Computed values

Calculations on Ba2ZnTeO6 [#225] with DFT (r2SCAN) yield a Ba phonon band center of 116 cm⁻¹, a Zn phonon band center of 149 cm⁻¹, a Te phonon band center of 258 cm⁻¹ and an O phonon band center of 390 cm⁻¹. Calculations on Y2ZrO5 [#62] with DFT (r2SCAN) yield an Y phonon band center of 195 cm⁻¹, a Zr phonon band center of 233 cm⁻¹ and an O phonon band center of 423 cm⁻¹. With r2SCAN+U, we obtain for MnTa2O6 [P42/mnm] a Mn phonon band center of 191 cm⁻¹, a Ta phonon band center of 168 cm⁻¹ and an O phonon band center of 446 cm⁻¹. Calculations on Sc3SbTe2 [#71] with r2SCAN+rVV10 yield a Sc phonon band center of 162 cm⁻¹, a Sb phonon band center of 126 cm⁻¹ and a Te phonon band center of 110 cm⁻¹. Calculations on La3BeInS7 [#173] with DFT (r2SCAN) yield a La phonon band center of 101 cm⁻¹, a Be phonon band center of 438 cm⁻¹, an In phonon band center of 128 cm⁻¹ and a S phonon band center of 220 cm⁻¹. Calculations on CuRh2O4 [I41/amd] with DFT (r2SCAN) yield a DOS-weighted average phonon frequency ω_av of 360 cm⁻¹, a Θ_D from the first moment of the phonon DOS of 691 K, a largest gap in the phonon spectrum of 62 cm⁻¹, a vibrational zero-point energy of 67.0 meV atom⁻¹ and a c_V(298 K) of 0.398 kJ/(kg K). Calculations on YGeF7 [#4] with DFT (r2SCAN) yield an Y phonon band center of 199 cm⁻¹, a Ge phonon band center of 323 cm⁻¹ and a F phonon band center of 323 cm⁻¹. With r2SCAN+rVV10, we obtain for Ba2Pt [R-3m] a Ba phonon band center of 74 cm⁻¹ and a Pt phonon band center of 63 cm⁻¹. With DFT (r2SCAN), we obtain for AgCuCdSiSe4 [#82] an Ag phonon band center of 76 cm⁻¹, a Cu phonon band center of 115 cm⁻¹, a Cd phonon band center of 90 cm⁻¹, a Si phonon band center of 346 cm⁻¹ and a Se phonon band center of 154 cm⁻¹. Calculations on spinel MgRh2O4 with DFT (r2SCAN) yield a Mg phonon band center of 326 cm⁻¹, a Rh phonon band center of 260 cm⁻¹ and an O phonon band center of 487 cm⁻¹. Calculations on Cu2MgSiTeSe3 [#8] with DFT (r2SCAN) yield a Cu phonon band center of 116 cm⁻¹, a Mg phonon band center of 228 cm⁻¹, a Si phonon band center of 340 cm⁻¹, a Te phonon band center of 118 cm⁻¹ and a Se phonon band center of 153 cm⁻¹. With DFT (r2SCAN), we obtain for CuAlTeSe [#9] a Cu phonon band center of 117 cm⁻¹, an Al phonon band center of 292 cm⁻¹, a Te phonon band center of 119 cm⁻¹ and a Se phonon band center of 156 cm⁻¹. With DFT (r2SCAN), we obtain for X1-yttrium orthosilicate an Y phonon band center of 188 cm⁻¹, a Si phonon band center of 594 cm⁻¹ and an O phonon band center of 464 cm⁻¹. Calculations on Zr(PO4)F [#15] with DFT (r2SCAN) yield a Zr phonon band center of 231 cm⁻¹, a P phonon band center of 649 cm⁻¹, an O phonon band center of 505 cm⁻¹ and a F phonon band center of 292 cm⁻¹. With DFT (r2SCAN), we obtain for Na2PdF4 [#14] a Na phonon band center of 200 cm⁻¹, a Pd phonon band center of 186 cm⁻¹ and a F phonon band center of 287 cm⁻¹. Calculations on BaTe2F10 [C2/c] with r2SCAN+rVV10 yield a Ba phonon band center of 95 cm⁻¹, a Te phonon band center of 192 cm⁻¹ and a F phonon band center of 286 cm⁻¹.